Computed values

TiCo5 [No. 8], (010) plane strained biaxially by +0.75% / GGA-PBEsol / cell parameter a 9.183 Å / unit-cell edge length b 2.520 Å / unit cell dimension c 5.915 Å / crystallographic density D_x 8.613 g/cm³ / average nearest-neighbor distance 2.423 Å / shortest Ti nearest-neighbour distance 2.453 Å
Eu2GaAl [R3m] / rVV10 / enthalpy of formation -0.28 eV/atom
Zr6AuBi [No. 200] / r²SCAN / unscreened plasma frequency 3.12 eV / Fermi velocity v_F (rms) 3.69 ×10⁵ m/s / ρ_0λ product 19.1 ×10⁻¹⁶ Ω m²
PbxCa1−xTe (x = 0.257) [No. 225], random solid solution / HSE06 / computed band gap E_g 2.79 eV
Y7ScZr8N16 [No. 2] / r²SCAN / crystallographic density D_x 6.48 g/cm³ / cohesive energy of the solid 6.83 eV/atom / electronic density of states at the Fermi level N(E_F) 0.224 per eV per atom
MgHgSe2 [Pmn21] / HSE06 + SOC / intrinsic a-axis conductivity normalised by the relaxation time τ at 900 K 0.0022 ×10¹⁸ per Ω m s / relaxation-time-normalized electrical conductivity of the undoped crystal parallel to the b axis at 900 K 0.0013 ×10¹⁸ per Ω m s / undoped electrical conductivity over relaxation time along the c axis at 900 K 0.0014 ×10¹⁸ per Ω m s
Sc6S5 [No. 12] / r²SCAN / ω_p 2.4 eV / root mean square electron velocity on the Fermi surface 0.30 ×10⁶ m/s / D(E_F) including both spins 0.47 per eV per atom / electron-phonon coupling strength 0.36 / electron–phonon transport coupling constant λ_tr 0.37 / phonon energy ħω where cumulative λ_tr(ω) reaches λ_tr/2 21 meV
AgGa(SO4)2 [No. 12], electron transport / HSE06 + SOC / highest power factor normalised by the relaxation time at 300 K 2.9 ×10¹⁰ W/(m K² s) / highest power factor normalised by the relaxation time at 600 K 8.1 ×10¹⁰ W/(m K² s) / highest power factor normalised by the relaxation time at 900 K 15 ×10¹⁰ W/(m K² s)
YSiS3 [P21/c] / r²SCAN / elastic tensor component C44 32.9 GPa / elastic tensor component C55 26.3 GPa / elastic tensor component C66 36.5 GPa / elastic tensor component C15 -1.2 GPa / elastic tensor component C25 -4.9 GPa / elastic tensor component C35 4.5 GPa
HfSnPtSe3S3 [No. 1] / rVV10 / B_0 34 GPa
Ge3SeTe2 [No. 156], (0001) plane strained biaxially by +1.2% / HSE06 / lowest optical phonon frequency at Γ (imaginary shown as negative) 52.48 cm⁻¹
Dion–Jacobson layered perovskite CsBiNb2O7 / r²SCAN / electron DOS mass m_de 2.4 m_e / conduction-band effective DOS at 300 K 9.5e+19 cm^-3 / spacing of the two lowest CBs 0.00 eV / effective mass of holes 7.2 m_e / hole DOS mass m_dh 10 m_e / effective density of states in the valence band at 300 K 8.3e+20 cm^-3